Simulation summary

Q: What does PET-MAD-S 1.6 (machine-learned potential) give for WC-type NTa?
A: The unit cell volume (2 atoms) is 21.47 Å³.

Task: estimate the r²SCAN result for Te4Ti3 (#12).
Answer: conventional cell volume 350.7 Å³ and number of formula units Z 2

Task: estimate the GGA-PBE result for HfS2 (#137).
Answer: cell volume 122.0 Å³, number of atoms in the cell 6 and volume per atom 20.33 Å³

Task: estimate the LDA result for Ba2O6ScTa (#123).
Answer: unit cell volume 135.9 Å³ and number of atoms in the cell 10

Task: estimate the r2SCAN+rVV10 result for ZnAs2O4 (P21/c).
Answer: unit-cell volume (28 atoms) 395.1 Å³

Q: What does GGA-PBEsol give for CoIrRhTa (#2)?
A: The volume of the unit cell is 54.29 Å³ and the number of formula units Z is 1.

Q: What does r2SCAN+rVV10 give for AgAuIn2Se4 (#121)?
A: The volume of the conventional unit cell (16 atoms) is 437.8 Å³.

Q: What does r2SCAN-L give for W2NiPt (Pmmm)?
A: The cell volume V (4 atoms) is 58.16 Å³ and the volume per atom is 14.54 Å³.

Task: estimate the rev-vdW-DF2 result for moschelite (HgI).
Answer: unit cell volume 285.0 Å³ and number of atoms in the cell 8

Q: What does GGA-PBEsol give for B2CoFeLa (#119)?
A: The unit cell volume (Z = 2) is 130.3 Å³.

Task: estimate the rev-vdW-DF2 result for Ga2SSe (#164).
Answer: unit cell volume 187.1 Å³, number of atoms in the cell 8 and volume per atom 23.38 Å³

Q: What does PBE+D3 give for KLuW2O8 (C2/c)?
A: The volume of the conventional unit cell (48 atoms) is 624.5 Å³ and the volume per atom is 13.01 Å³.

Task: estimate the HSE06 result for TiAgB (Cmcm).
Answer: unit cell volume 151.3 Å³ and number of formula units Z 4

Task: estimate the PET-OMAD-S (machine-learned potential) result for Pd2Si2Y (#139).
Answer: unit cell volume 166.3 Å³, number of atoms in the cell 10 and volume per atom 16.63 Å³

Task: estimate the r²SCAN result for AlCrRe5V3 (#139).
Answer: unit-cell volume 547.6 Å³ and number of formula units Z 4

Q: What does rVV10 give for NbWMoS6 (P3m1)?
A: The volume of the conventional unit cell is 169.9 Å³, the number of formula units Z is 1 and the volume per atom is 18.88 Å³.

Task: estimate the r2SCAN+U result for Ge3Ni2O8 (#166).
Answer: volume of the conventional unit cell (hexagonal axes) 421.2 Å³, number of formula units Z 3 and volume per atom 10.80 Å³

Q: What does rVV10 give for 2H-NbSe2 (P63/mmc)?
A: The unit cell volume (6 atoms) is 138.3 Å³.

Task: estimate the GGA-PBEsol result for In12SeS3 (R-3m).
Answer: volume of the unit cell (hexagonal axes) 1196 Å³ and number of formula units Z 3

Task: estimate the r2SCAN+rVV10 result for Ti13Se12S14 (P-3m1).
Answer: unit cell volume 796.4 Å³, number of atoms in the cell 39 and volume per atom 20.42 Å³

Task: estimate the r2SCAN+D3(BJ) result for CaN6 (#70).
Answer: unit-cell volume (56 atoms) 726.9 Å³ and volume per atom 12.98 Å³

Q: What does vdW-DF-cx give for ZrPd2O6 (P-31m)?
A: The volume of the unit cell is 101.8 Å³, the number of formula units Z is 1 and the volume per atom is 11.31 Å³.

Q: What does GGA-PBE give for AuCuSn2 (#156)?
A: The volume of the conventional unit cell (Z = 3) is 257.4 Å³ and the volume per atom is 21.45 Å³.

Q: What does HSE06 give for antifluorite Be2C?
A: The conventional cell volume (12 atoms) is 79.80 Å³ and the volume per atom is 6.650 Å³.